DFT results

Crystal, Symmetry, Functional, Result
Sr4SiAs4, P-43n, Boltzmann equation in r²SCAN+rVV10, "relative coherence contribution to the lattice thermal conductivity at 300 K (BTE, r2SCAN) 20.70 %; κL,max/κL,min at 300 K (r2SCAN, BTE) 1.00; lattice thermal conductivity along the least conductive direction at 300 K (BTE, r2SCAN) 2.24 W/(m·K); ⟨Γ/ω⟩ (phonon BTE, r2SCAN, 300 K) 1.17 %; r²SCAN+rVV10 κl,avg at T = 300 K 2.24 W/(m·K)"
InAsSe, Pnma, Boltzmann equation in r²SCAN+rVV10, "relative coherence contribution to the lattice thermal conductivity at 300 K (BTE, r2SCAN) 1.55 %; κL,max/κL,min at 300 K (r2SCAN, BTE) 11.50; lattice thermal conductivity along the least conductive direction at 300 K (BTE, r2SCAN) 0.95 W/(m·K); ⟨Γ/ω⟩ (phonon BTE, r2SCAN, 300 K) 1.36 %; orientation-averaged phonon thermal conductivity at 300 K from r²SCAN Boltzmann transport calculations 5.35 W/(m·K)"
InAg2BS4, I-4, Boltzmann equation in r²SCAN, "relative coherence contribution to the lattice thermal conductivity at 300 K (BTE, r2SCAN) 20.00 %; κL,max/κL,min at 300 K (r2SCAN, BTE) 1.44; lattice thermal conductivity along the least conductive direction at 300 K (BTE, r2SCAN) 0.50 W/(m·K); ⟨Γ/ω⟩ (phonon BTE, r2SCAN, 300 K) 4.13 %; orientation-averaged phonon thermal conductivity at 300 K from r²SCAN Boltzmann transport calculations 0.65 W/(m·K); average lattice thermal conductivity at 300 K for a grain size of 20 nm (r2SCAN) 0.511 W/(m·K)"
TiCd2O4, P4_322, Boltzmann equation in r²SCAN, "relative coherence contribution to the lattice thermal conductivity at 300 K (BTE, r2SCAN) 15.90 %; κL,max/κL,min at 300 K (r2SCAN, BTE) 1.00; lattice thermal conductivity along the least conductive direction at 300 K (BTE, r2SCAN) 3.67 W/(m·K); ⟨Γ/ω⟩ (phonon BTE, r2SCAN, 300 K) 4.34 %; average lattice thermal conductivity at 300 K (r2SCAN) 3.68 W/(m·K)"
BaPo, Fm-3m, Boltzmann equation in r²SCAN, "relative coherence contribution to the lattice thermal conductivity at 300 K (BTE, r2SCAN) 0.71 %; κL,max/κL,min at 300 K (r2SCAN, BTE) 1.00; lattice thermal conductivity along the least conductive direction at 300 K (BTE, r2SCAN) 5.60 W/(m·K); ⟨Γ/ω⟩ (phonon BTE, r2SCAN, 300 K) 1.10 %; orientation-averaged phonon thermal conductivity at 300 K from r²SCAN Boltzmann transport calculations 5.60 W/(m·K); average lattice thermal conductivity at 300 K for a grain size of 50 nm (r2SCAN) 3.2 W/(m·K)"
Al2CS, I-42d, Boltzmann equation in r²SCAN, "relative coherence contribution to the lattice thermal conductivity at 300 K (BTE, r2SCAN) 0.40 %; κL,max/κL,min at 300 K (r2SCAN, BTE) 1.12; lattice thermal conductivity along the least conductive direction at 300 K (BTE, r2SCAN) 62.20 W/(m·K); mean relative phonon linewidth at 300 K (r2SCAN) 0.3 %; average lattice thermal conductivity at 300 K (r2SCAN) 64.62 W/(m·K)"
In2Ba2Se5, Pbca, Boltzmann equation in r²SCAN, "relative coherence contribution to the lattice thermal conductivity at 300 K (BTE, r2SCAN) 25.66 %; ⟨Γ/ω⟩ (phonon BTE, r2SCAN, 300 K) 2.06 %"
In2Ag2TeS3, C2, Boltzmann equation in r²SCAN, "relative coherence contribution to the lattice thermal conductivity at 300 K (BTE, r2SCAN) 11.88 %; κL,max/κL,min at 300 K (r2SCAN, BTE) 1.40; lattice thermal conductivity along the least conductive direction at 300 K (BTE, r2SCAN) 0.67 W/(m·K); ⟨Γ/ω⟩ (phonon BTE, r2SCAN, 300 K) 4.33 %; orientation-averaged phonon thermal conductivity at 300 K from r²SCAN Boltzmann transport calculations 0.79 W/(m·K)"